Simulation summary

Formula	Symmetry	Theory	Result
Pd8GaGe2	C2/m	r2SCAN	EFG Vzz (Ga) 3.96 ×10²¹ V/m²; asymmetry parameter η of the Ga EFG tensor 0.53; magnitude of e²qQ/h at the Ga site 16.4 MHz; highest pure quadrupole resonance frequency of gallium 8.56 MHz; EFG Vzz (Ge) -2.27 ×10²¹ V/m²; asymmetry parameter η of the Ge EFG tensor 0.54
Sr2RhPdN	P4/mmm	r2SCAN	EFG Vzz (Sr) -8.35 ×10²¹ V/m²; asymmetry parameter η of the Sr EFG tensor 0.01; magnitude of e²qQ/h at the Sr site 61.6 MHz; highest pure quadrupole resonance frequency of strontium 10.3 MHz; EFG Vzz (Rh) -17.1 ×10²¹ V/m²; asymmetry parameter η of the Rh EFG tensor 0.00
Cr2SeSBr2	Pmm2	r2SCAN+rVV10	EFG Vzz (Se) -4.10 ×10²¹ V/m²; asymmetry parameter η of the Se EFG tensor 0.75; EFG Vzz (S) -2.68 ×10²¹ V/m²; asymmetry parameter η of the S EFG tensor 0.99; magnitude of e²qQ/h at the S site 4.49 MHz; highest pure quadrupole resonance frequency of sulfur 2.59 MHz
Hf4PtGe	P4/mcc	r2SCAN	EFG Vzz (Ge) 13.1 ×10²¹ V/m²; asymmetry parameter η of the Ge EFG tensor 0.00
BaMgZnV2O8	Iba2	r2SCAN	EFG Vzz (Ba) -1.10 ×10²¹ V/m²; asymmetry parameter η of the Ba EFG tensor 0.07; magnitude of e²qQ/h at the Ba site 6.28 MHz; highest pure quadrupole resonance frequency of barium 3.14 MHz; EFG Vzz (Mg) -0.86 ×10²¹ V/m²; asymmetry parameter η of the Mg EFG tensor 0.55
Rb3CdSn4	Pmmn	r2SCAN	EFG Vzz (Cd) -14.0 ×10²¹ V/m²; asymmetry parameter η of the Cd EFG tensor 0.58
Ti2Ge	Pnma	r2SCAN	EFG Vzz (Ge) -5.31 ×10²¹ V/m²; asymmetry parameter η of the Ge EFG tensor 0.02; magnitude of e²qQ/h at the Ge site 25.2 MHz; highest pure quadrupole resonance frequency of germanium 4.20 MHz
Pu3GeC	P6_3/mmc	r2SCAN	EFG Vzz (Ge) 4.86 ×10²¹ V/m²; asymmetry parameter η of the Ge EFG tensor 0.00; magnitude of e²qQ/h at the Ge site 23.0 MHz; highest pure quadrupole resonance frequency of germanium 3.84 MHz; EFG Vzz (C) 0.02 ×10²¹ V/m²
SrCo6As4	P-6m2	r2SCAN	EFG Vzz (Sr) -3.25 ×10²¹ V/m²; asymmetry parameter η of the Sr EFG tensor 0.06; magnitude of e²qQ/h at the Sr site 23.9 MHz; highest pure quadrupole resonance frequency of strontium 3.99 MHz
CaGeO3 perovskite	Pnma	r2SCAN	EFG Vzz (Ca) -2.27 ×10²¹ V/m²; asymmetry parameter η of the Ca EFG tensor 0.76; magnitude of e²qQ/h at the Ca site 2.24 MHz; highest pure quadrupole resonance frequency of calcium 0.450 MHz; EFG Vzz (Ge) 0.37 ×10²¹ V/m²; asymmetry parameter η of the Ge EFG tensor 0.55
Mg2CrN3	Cmc2_1	r2SCAN	EFG Vzz (Mg) 1.35 ×10²¹ V/m²; asymmetry parameter η of the Mg EFG tensor 0.17; magnitude of e²qQ/h at the Mg site 6.51 MHz; highest pure quadrupole resonance frequency of magnesium 1.94 MHz; EFG Vzz (Cr) -6.32 ×10²¹ V/m²; asymmetry parameter η of the Cr EFG tensor 0.13
Hf(CN2)2	Pbcn	r2SCAN	EFG Vzz (Hf) 9.37 ×10²¹ V/m²; asymmetry parameter η of the Hf EFG tensor 0.94; magnitude of e²qQ/h at the Hf site 764 MHz; highest pure quadrupole resonance frequency of hafnium 148 MHz; EFG Vzz (C) -3.84 ×10²¹ V/m²; asymmetry parameter η of the C EFG tensor 0.16
TiFe2P2	P-3m1	r2SCAN	EFG Vzz (P) 2.14 ×10²¹ V/m²; asymmetry parameter η of the P EFG tensor 0.04
NbIrIn	P-62m	r2SCAN	EFG Vzz (Nb) 7.53 ×10²¹ V/m²; asymmetry parameter η of the Nb EFG tensor 0.84; magnitude of e²qQ/h at the Nb site 58.3 MHz; highest pure quadrupole resonance frequency of niobium 9.14 MHz; EFG Vzz (In) 11.8 ×10²¹ V/m²; asymmetry parameter η of the In EFG tensor 0.03
La5Ge3P	P6_3/mcm	r2SCAN	EFG Vzz (Ge) 7.22 ×10²¹ V/m²; asymmetry parameter η of the Ge EFG tensor 0.23; magnitude of e²qQ/h at the Ge site 34.2 MHz; highest pure quadrupole resonance frequency of germanium 5.68 MHz; EFG Vzz (P) -0.90 ×10²¹ V/m²; asymmetry parameter η of the P EFG tensor 0.00
Ba2PuTaO6	C2/m	r2SCAN+U	EFG Vzz (Ba) -4.65 ×10²¹ V/m²; asymmetry parameter η of the Ba EFG tensor 0.73; magnitude of e²qQ/h at the Ba site 26.5 MHz; highest pure quadrupole resonance frequency of barium 14.4 MHz; EFG Vzz (Ta) 1.79 ×10²¹ V/m²; asymmetry parameter η of the Ta EFG tensor 0.46